Calculated properties

GdGe2Pt [#71] by r2SCAN → atomic volume 19.6 A^3/atom
B2BiHf3 [#194] by r2SCAN → Fermi-level DOS including spin-orbit effects 0.28 per eV per atom
Pb2U3Se8 [C2/m] by r2SCAN+rVV10 → N_6s(EF) of Pb in states/(eV·Pb atom) 0.002, N_6p(EF) of Pb in states/(eV·Pb atom) 0.023, N_6d(EF) of U in states/(eV·U atom) 0.11, N_5f(EF) of U in states/(eV·U atom) 1.43, N_4p(EF) of Se in states/(eV·Se atom) 0.033
Tl2Sr(SeO3)2 [C2/m] by r2SCAN+rVV10 shifted to the HSE06 gap → n∞ 2.01, electronic dielectric constant 4.03, refractive index at 589 nm 2.07, optical birefringence (λ → ∞) 0.131, optical birefringence at 589 nm 0.136, Abbe number (νd) 21
Eu3In2O7 [Cmc21] by HSE06 → computed band gap in one spin channel 4.29 eV
BiMgIO6 [P312], at 600 K by r2SCAN → phononic part of the thermal conductivity for heat flow along the crystallographic a axis 2.7 W/(m K), κL,b 2.7 W/(m K), c-axis phonon thermal conductivity kph 2.4 W/(m K)
BiPd [#194] by PBEsol + SOC → Fermi velocity vF (rms) 0.78 ×10⁶ m/s, logarithmic moment ωln of the Eliashberg function 8.4 meV, coupling-weighted RMS phonon energy 10 meV, electron-phonon coupling constant λ times mean square phonon energy 48 meV², λ-weighted median phonon energy 8.6 meV, energy of the highest-frequency phonon mode 24 meV
IrNi2Pt2 [#166] by r2SCAN → intensity reflection coefficient at 450 nm 68 %, intensity reflection coefficient at 550 nm 69 %, intensity reflection coefficient at 633 nm 73 %, intensity reflection coefficient at 650 nm 75 %